At the DFT (r2SCAN) level, TlBiP₂S₆ in P2₁ (300 K) shows a κ_L,a of 0.42 W/(m K), a b-axis lattice thermal conductivity of 0.41 W/(m K) and a κ_L along c of 0.39 W/(m K). According to r²SCAN+rVV10, 1L WSSe (S side down) in contact with iridium ditelluride has an unrelaxed work of adhesion of 0.313 J/m², a sheet-to-surface distance of 3.36 Å and a work function Φ of the contact of 5.119 eV.